Calculations on In2Cu5Ni in #123 with r²SCAN yield a unscreened plasma energy of free electrons of 7.68 eV, a least unscreened plasma energy over polarisations of 7.27 eV, a lowest plasmon of 12.46 eV, a plasmonic quality −ε1/ε2 at 633 nm of 1.2, a sunlight absorbed by an opaque piece of 26 % and a daylight through a 10 nm film of 36 %.
With r²SCAN, we obtain for AlCoLa in #12 a unscreened plasma energy of free electrons of 2.75 eV, a least unscreened plasma energy over polarisations of 2.18 eV, a lowest plasmon of 14.25 eV, a sunlight absorbed by an opaque piece of 46 %, a daylight through a 10 nm film of 23 % and a width of hyperbolic range of 0.00 eV.
Calculations on Y2RuIr3Ga4 in P-4m2 with r²SCAN yield a unscreened plasma energy of free electrons of 3.64 eV, a least unscreened plasma energy over polarisations of 2.86 eV, a lowest plasmon of 14.43 eV, a plasmonic quality −ε1/ε2 at 633 nm of 0.09, a sunlight absorbed by an opaque piece of 41 % and a daylight through a 10 nm film of 21 %.
With r²SCAN, we obtain for Pd3RhLa2Si4 in #115 a unscreened plasma energy of free electrons of 3.92 eV, a least unscreened plasma energy over polarisations of 1.90 eV, a lowest plasmon of 15.49 eV, a plasmonic quality −ε1/ε2 at 633 nm of 0.16, a sunlight absorbed by an opaque piece of 43 % and a daylight through a 10 nm film of 33 %.
Calculations on ScNbGa in P4/nmm with r²SCAN yield a unscreened plasma energy of free electrons of 3.85 eV, a least unscreened plasma energy over polarisations of 1.25 eV, a lowest plasmon of 16.45 eV, a plasmonic quality −ε1/ε2 at 633 nm of 0.16, a sunlight absorbed by an opaque piece of 42 % and a daylight through a 10 nm film of 22 %.
With r²SCAN, we obtain for ErCo4B in P6/mmm a unscreened plasma energy of free electrons of 3.37 eV, a least unscreened plasma energy over polarisations of 2.84 eV, a lowest plasmon of 16.02 eV, a plasmonic quality −ε1/ε2 at 633 nm of 0.25, a sunlight absorbed by an opaque piece of 38 % and a daylight through a 10 nm film of 22 %.
With r²SCAN, we obtain for SrCaPd5Ge2 in P4/mmm a unscreened plasma energy of free electrons of 4.38 eV, a lowest plasmon of 11.00 eV, a plasmonic quality −ε1/ε2 at 633 nm of 0.28, a sunlight absorbed by an opaque piece of 39 %, a daylight through a 10 nm film of 30 % and a width of hyperbolic range of 0.00 eV.
Calculations on SnScO2 in #166 with r²SCAN yield a unscreened plasma energy of free electrons of 6.01 eV, a least unscreened plasma energy over polarisations of 1.08 eV, a lowest plasmon of 3.33 eV, a width of clear window above plasmon of 0.00 eV, a plasmonic quality −ε1/ε2 at 633 nm of 6.1 and a sunlight absorbed by an opaque piece of 35 %.
Calculations on In2Ti6H in #225 with r²SCAN yield a unscreened plasma energy of free electrons of 2.30 eV, a lowest plasmon of 6.41 eV, a plasmonic quality −ε1/ε2 at 633 nm of 0.09, a sunlight absorbed by an opaque piece of 41 %, a daylight through a 10 nm film of 25 % and a mean interband ε2 from 800 to 2500 nm of 43.
Calculations on Ga2AuNiBa in #129 with r²SCAN yield a unscreened plasma energy of free electrons of 4.38 eV, a least unscreened plasma energy over polarisations of 2.84 eV, a lowest plasmon of 11.50 eV, a plasmonic quality −ε1/ε2 at 633 nm of 0.67, a sunlight absorbed by an opaque piece of 37 % and a daylight through a 10 nm film of 34 %.
Calculations on AlZn2Hf3 in #123 with r²SCAN yield a unscreened plasma energy of free electrons of 3.81 eV, a least unscreened plasma energy over polarisations of 2.57 eV, a lowest plasmon of 16.47 eV, a plasmonic quality −ε1/ε2 at 633 nm of 0.03, a sunlight absorbed by an opaque piece of 42 % and a daylight through a 10 nm film of 24 %.
With r²SCAN, we obtain for Dy5Ni2Sb in I4/mcm a unscreened plasma energy of free electrons of 2.14 eV, a least unscreened plasma energy over polarisations of 2.09 eV, a lowest plasmon of 13.94 eV, a plasmonic quality −ε1/ε2 at 633 nm of 0.13, a sunlight absorbed by an opaque piece of 44 % and a daylight through a 10 nm film of 31 %.
Calculations on PdSrSi3 in #107 with r²SCAN yield a unscreened plasma energy of free electrons of 5.25 eV, a least unscreened plasma energy over polarisations of 3.98 eV, a lowest plasmon of 15.60 eV, a sunlight absorbed by an opaque piece of 41 %, a daylight through a 10 nm film of 35 % and a width of hyperbolic range of 0.00 eV.
Calculations on Sn4Mg3La2 in #64 with r²SCAN yield a unscreened plasma energy of free electrons of 3.43 eV, a least unscreened plasma energy over polarisations of 2.30 eV, a lowest plasmon of 12.68 eV, a plasmonic quality −ε1/ε2 at 633 nm of 0.07, a sunlight absorbed by an opaque piece of 41 % and a daylight through a 10 nm film of 22 %.
Calculations on PtCu2Au5 in Pbam with r²SCAN yield a unscreened plasma energy of free electrons of 6.29 eV, a least unscreened plasma energy over polarisations of 6.14 eV, a plasmonic quality −ε1/ε2 at 633 nm of 0.72, a sunlight absorbed by an opaque piece of 30 %, a daylight through a 10 nm film of 31 % and a width of hyperbolic range of 0.00 eV.
Calculations on Sc2NbZn6 in P6/mmm with r²SCAN yield a unscreened plasma energy of free electrons of 3.94 eV, a least unscreened plasma energy over polarisations of 3.28 eV, a lowest plasmon of 15.11 eV, a plasmonic quality −ε1/ε2 at 633 nm of 0.02, a sunlight absorbed by an opaque piece of 45 % and a daylight through a 10 nm film of 30 %.